Calculated properties

Q: What does r2SCAN+rVV10 give for MgAl2Se2S2 (R-3m)?
A: The mean phonon frequency ⟨ω⟩ for Mg atoms is 234 cm^-1, the mean phonon frequency ⟨ω⟩ for Al atoms is 317 cm^-1, the mean phonon frequency ⟨ω⟩ for Se atoms is 152 cm^-1 and the mean phonon frequency ⟨ω⟩ for S atoms is 247 cm^-1.

Q: What does r2SCAN meta-GGA give for the interface between Lu0.7Si0.3O1.65 and InGaAs2 (remark: a learned potential made the glass; this method failed its lab check)?
A: The mass density of the insulator is 7.201 g/cm³ and the optical permittivity of the dielectric is 3.179.

Q: What does HSE06 hybrid DFT give for BaMn(CO3)F2 (P63/m, No. 176)?
A: The calculated minimum direct energy gap is 5.72 eV.

Q: What does DFT (PBEsol) give for NaYSSe (R3m)?
A: The ΔEf is -1.8 eV atom⁻¹.